Simulation summary

Cs2YSbTe4 (P2/m) by r2SCAN → lowest optical phonon at the zone centre (negative if imaginary) 31.32 cm⁻¹, mean electronic relative permittivity 8.027, long-wavelength refractive index (mean over directions) 2.833
nickeline (NiAs) (P63/mmc), +1.5% biaxial strain in the (0001) plane by CHGNet 0.3.0 (machine-learned potential) → lowest optical phonon at the zone centre (negative if imaginary) 45.23 cm⁻¹
LiAu3Lu4 (P4/mmm), using the Y4Au3Li cell parameters by PBEsol → lowest optical phonon at the zone centre (negative if imaginary) 31.80 cm⁻¹
Ir2SrSi2 (I4/mmm) by PET-OMAD-S (machine-learned potential) → lowest optical phonon at the zone centre (negative if imaginary) 130.6 cm⁻¹
Rh9Ta2Zr (P-3m1), uniaxially strained by +1% along [11-20] by PET-OMat-S (machine-learned potential) → lowest optical phonon at the zone centre (negative if imaginary) 91.73 cm⁻¹
Mg2PbSiSb4 (I-4), -0.8% biaxial strain in the (001) plane by PBEsol → lowest optical phonon at the zone centre (negative if imaginary) 31.32 cm⁻¹
ScY2AgC (P4/mmm) by HSE06 → lowest optical phonon at the zone centre (negative if imaginary) 67.11 cm⁻¹
ilmenite SnZnO3, uniaxially strained by +3.6% along [0001], zero transverse strain by PBEsol → lowest optical phonon at the zone centre (negative if imaginary) 96.83 cm⁻¹
Sc4SbTe4 (C2/m), uniaxially strained by -3% along [001] by PET-MAD-S 1.6 (machine-learned potential) → lowest optical phonon at the zone centre (negative if imaginary) 63.41 cm⁻¹
La2Pd2Si (Immm) by PBEsol → lowest optical phonon at the zone centre (negative if imaginary) 77.61 cm⁻¹, electron-phonon coupling constant λ 0.304, electrons' mean free path at 300 K 6.261 nm
Pb3CdS2Se2 (Pmm2) by PET-OMAD-S (machine-learned potential) → lowest optical phonon at the zone centre (negative if imaginary) 26.22 cm⁻¹
GaBr2I (P-1), at 6 GPa by rVV10 → lowest optical phonon at the zone centre (negative if imaginary) 42.03 cm⁻¹
In2SMoO8 (Cmmm) by r2SCAN (remark: doubtful) → lowest optical phonon at the zone centre (negative if imaginary) -239.7 cm⁻¹
AlCdAgTe3 (Cm) by PET-MAD-S 1.6 (machine-learned potential) → lowest optical phonon at the zone centre (negative if imaginary) 33.72 cm⁻¹
Nb6TiZr2 (Fmmm), at 9 GPa by r2SCAN → lowest optical phonon at the zone centre (negative if imaginary) 96.37 cm⁻¹
NbTi2B2 (P4/mbm) by PBEsol → lowest optical phonon at the zone centre (negative if imaginary) 179.1 cm⁻¹, resistivity from phonons at 300 K (in the basal plane) 37.66 μΩ cm, resistivity from phonons at 300 K (along c) 16.21 μΩ cm, electron-phonon coupling constant λ 0.549, electrons' mean free path at 300 K 3.812 nm